Computed values

According to LDA, L21 YAu2In has a unit cell volume of 315.9 Å³ and a number of atoms in the cell of 16. According to PBEsol, Mo6SnS8 Chevrel phase has a unit cell volume (hexagonal axes) of 806.9 Å³ and a number of atoms in the cell of 45. At the MS2 level, PbVO3Cl [Pnma, no. 62] shows a unit cell volume (24 atoms) of 381.8 Å³. According to PBEsol, Ti4Pt2B9 (titanium platinum boride) [P3m1, no. 156] has a unit cell volume (Z = 2) of 278.7 Å³. At the PBEsol level, the Sr-Pd-Ga compound Sr2PdGa3 [P-6m2, no. 187] shows a unit cell volume (Z = 1) of 146.1 Å³. At the r²SCAN+rVV10 level, inverse perovskite Sr3GeO [Pnma, no. 62] shows a unit cell volume (Z = 4) of 508.4 Å³. At the r²SCAN+rVV10 level, Ba2P7Cl [P21/m] shows a unit cell volume of 504.8 Å³ and a number of formula units Z of 2. At the r2SCAN level, Sc2InAlC (scandium indium aluminum carbide) [P4/mmm, no. 123] shows a unit cell volume (5 atoms) of 85.02 Å³ and a volume per atom of 17.00 Å³. According to SevenNet-l3i5 (machine-learned potential), Mg4Zr4Pd3Pt5 [Cm] has a unit cell volume (Z = 2) of 587.6 Å³. According to PET-OMat-S (machine-learned potential), Fe6RuGe (iron ruthenium germanide) [P4/mmm, no. 123] has a unit cell volume of 96.12 Å³ and a number of atoms in the cell of 8. At the r2SCAN level, M-Nb2O5 [I4/mmm, no. 139] shows a unit cell volume of 1592 Å³ and a number of atoms in the cell of 112. At the r²SCAN+U+rVV10 level, MoTcCl7 (molybdenum technetium chloride) [C2/m, no. 12] shows a unit cell volume of 882.0 Å³ and a number of formula units Z of 4.